Q: What does rVV10 give for AuCaGa6 (No. 123)?
A: The cell volume V (8 atoms) is 168.9 Å³ and the volume per atom is 21.11 Å³.

Q: What does rVV10 give for Nb2Se (No. 129)?
A: The cell volume V is 118.7 Å³ and the number of formula units Z is 2.

Task: estimate the rVV10 result for GeS5TeZr2 (No. 8).
Answer: cell volume V (18 atoms) 451.6 Å³

Task: estimate the MACE-MPA-0 (machine-learned potential) result for TaTi3 (No. 139) (remark: doubtful: it relaxed to a cell whose proportions differ from the given one's by over 8%).
Answer: cell volume V 139.4 Å³ and number of atoms in the cell 8

Task: estimate the r²SCAN result for Ca4GeSe5Y2 (No. 12).
Answer: cell volume V 623.5 Å³ and number of atoms in the cell 24

Q: What does PBE give for C2HfZr (No. 123)?
A: The cell volume V is 51.24 Å³ and the number of formula units Z is 1.

Q: What does r²SCAN give for As7Dy2Ni12 (No. 174)?
A: The cell volume V is 283.9 Å³ and the number of formula units Z is 1.

Q: What does r²SCAN give for Cu2KS4V (No. 40)?
A: The cell volume V (Z = 4) is 708.8 Å³ and the volume per atom is 22.15 Å³.

Task: estimate the MACE-MPA-0 (machine-learned potential) result for Al2NaO6Ta (No. 148).
Answer: cell volume V (hexagonal axes) 341.1 Å³ and number of atoms in the cell 30

Task: estimate the PET-OMat-S (machine-learned potential) result for Mn3Ga4 (R-3m).
Answer: cell volume V (hexagonal axes) 309.4 Å³ and number of formula units Z 3

Q: What does MACE-MPA-0 (machine-learned potential) give for As2CdSn (No. 166)?
A: The cell volume V (hexagonal axes) is 278.6 Å³, the number of atoms in the cell is 12 and the volume per atom is 23.22 Å³.

Q: What does r²SCAN give for As6Ge5PoZn4 (No. 216)?
A: The cell volume V (Z = 4) is 1515 Å³.

Task: estimate the PBE result for GeO6SiZr (No. 3).
Answer: cell volume V (9 atoms) 168.4 Å³

Task: estimate the PBE+U result for Ga8Gd4Mn3Sn8 (No. 123).
Answer: cell volume V 496.1 Å³, number of atoms in the cell 23 and volume per atom 21.57 Å³

Task: estimate the LDA result for AuGaHg2S4 (No. 121).
Answer: cell volume V (16 atoms) 360.8 Å³

Q: What does revTPSS give for GeLaZn (No. 129)?
A: The cell volume V (Z = 2) is 137.5 Å³.

Q: What does r²SCAN give for AlAuGeSe4 (No. 5)?
A: The cell volume V is 387.4 Å³ and the number of formula units Z is 2.

Task: estimate the HISS result for Ir2Ta3V (No. 42).
Answer: cell volume V 398.7 Å³, number of formula units Z 4 and volume per atom 16.61 Å³

Task: estimate the r²SCAN result for AuBNi (No. 129).
Answer: cell volume V 67.92 Å³, number of atoms in the cell 6 and volume per atom 11.32 Å³

Q: What does r²SCAN give for CdHg2S5Zn2 (No. 119)?
A: The cell volume V is 462.6 Å³ and the number of formula units Z is 2.

Task: estimate the PET-OMat-S (machine-learned potential) result for Mn2Li5Ga (Pbam).
Answer: cell volume V 259.0 Å³ and number of formula units Z 2

Q: What does PBE give for C4Mo3Si (No. 215)?
A: The cell volume V (Z = 1) is 98.70 Å³ and the volume per atom is 12.34 Å³.

Q: What does PBE give for CaO6Ta2 (No. 15)?
A: The cell volume V is 473.0 Å³ and the number of formula units Z is 4.

Q: What does HSE06 give for K2O7S2 (No. 5)?
A: The cell volume V (Z = 2) is 420.0 Å³.